{"compound": "HfLiKCl6", "space_group": "P-31c", "method": "r2SCAN+rVV10", "Hf-site field-gradient asymmetry parameter": 0.00, "Hf quadrupolar coupling constant CQ (absolute value) [MHz]": 84.4, "highest Hf NQR frequency [MHz]": 18.1, "main component Vzz of the EFG tensor at Cl [×10²¹ V/m²]": 6.21, "Cl-site field-gradient asymmetry parameter": 0.26, "Cl quadrupolar coupling constant CQ (absolute value) [MHz]": 12.3}
{"compound": "BaSr2Ge", "space_group": "Cmcm", "method": "r²SCAN", "Ge-site field-gradient asymmetry parameter": 0.54}
{"compound": "Al2SiO", "space_group": "I-42d", "method": "r²SCAN", "O-site field-gradient asymmetry parameter": 0.00, "O quadrupolar coupling constant CQ (absolute value) [MHz]": 2.21, "highest O NQR frequency [MHz]": 0.662}
{"compound": "InIrRhHf", "space_group": "I-4m2", "method": "r²SCAN", "Hf-site field-gradient asymmetry parameter": 0.00, "Rh-site field-gradient asymmetry parameter": 0.00}
{"compound": "ZnAg2SbS4", "space_group": "I-4", "method": "r²SCAN", "S-site field-gradient asymmetry parameter": 0.37, "S quadrupolar coupling constant CQ (absolute value) [MHz]": 17.7, "highest S NQR frequency [MHz]": 9.03}